First-principles data

Q: What does r2SCAN give for PrRuSn intermetallic (Pnma, orthorhombic)?
A: The optical dielectric constant (real part, 633 nm) is 5.6 and the imaginary part of the dielectric constant at a wavelength of 633 nm is 16.

Task: estimate the r2SCAN result for TbAl2Ge2 (P-3m1).
Answer: optical dielectric constant (real part, 633 nm) 7.1 and imaginary part of the dielectric constant at a wavelength of 633 nm 14

Q: What does r2SCAN give for HfRh<sub>2</sub>Au intermetallic (P4/mmm, tetragonal)?
A: The optical dielectric constant (real part, 633 nm) is 22 and the imaginary part of the dielectric constant at a wavelength of 633 nm is 22.

Task: estimate the r2SCAN result for lanthanum actinium copper sulfide (LaAcCuS<sub>4</sub>) (P2<sub>1</sub>/m, monoclinic).
Answer: optical dielectric constant (real part, 633 nm) 6.3 and imaginary part of the dielectric constant at a wavelength of 633 nm 1.2

Task: estimate the r2SCAN result for Pd<sub>9</sub>SbSi<sub>2</sub> (P4/mmm, tetragonal).
Answer: optical dielectric constant (real part, 633 nm) -3.0 and imaginary part of the dielectric constant at a wavelength of 633 nm 36

Task: estimate the r2SCAN result for Rh2PdInB (P4/mmm).
Answer: optical dielectric constant (real part, 633 nm) -0.97 and imaginary part of the dielectric constant at a wavelength of 633 nm 21

Q: What does r2SCAN give for PdCuGa<sub>4</sub> intermetallic (I4/mcm, tetragonal)?
A: The optical dielectric constant (real part, 633 nm) is -16 and the imaginary part of the dielectric constant at a wavelength of 633 nm is 18.

Task: estimate the r2SCAN result for iron gallium nitride (Fe<sub>3</sub>GaN) (R-3m, rhombohedral).
Answer: optical dielectric constant (real part, 633 nm) 4.3 and imaginary part of the dielectric constant at a wavelength of 633 nm 18

Q: What does r2SCAN give for Zr<sub>3</sub>Ga intermetallic (Pm-3m, cubic)?
A: The optical dielectric constant (real part, 633 nm) is -1.4 and the imaginary part of the dielectric constant at a wavelength of 633 nm is 20.

Q: What does r2SCAN give for D023 Al<sub>3</sub>Ti?
A: The optical dielectric constant (real part, 633 nm) is 4.0 and the imaginary part of the dielectric constant at a wavelength of 633 nm is 29.

Task: estimate the r2SCAN result for lanthanum gallium germanide (LaGaGe) (Cc, monoclinic).
Answer: optical dielectric constant (real part, 633 nm) 1.6 and imaginary part of the dielectric constant at a wavelength of 633 nm 16

Task: estimate the r2SCAN result for indium selenide (InSe) (I4/mmm, tetragonal).
Answer: optical dielectric constant (real part, 633 nm) 24 and imaginary part of the dielectric constant at a wavelength of 633 nm 12

Task: estimate the r2SCAN result for Sr2Pt4Ge3As (P-4m2).
Answer: optical dielectric constant (real part, 633 nm) -8.6 and imaginary part of the dielectric constant at a wavelength of 633 nm 14

Task: estimate the r2SCAN result for Mo3B2 (P4/mbm).
Answer: optical dielectric constant (real part, 633 nm) -8.9 and imaginary part of the dielectric constant at a wavelength of 633 nm 24

Task: estimate the r2SCAN result for Sr3Rh3Ga8 (Immm).
Answer: optical dielectric constant (real part, 633 nm) -1.7 and imaginary part of the dielectric constant at a wavelength of 633 nm 18

Task: estimate the r2SCAN result for BaAu9Sb2 (R-3m).
Answer: optical dielectric constant (real part, 633 nm) -6.8 and imaginary part of the dielectric constant at a wavelength of 633 nm 18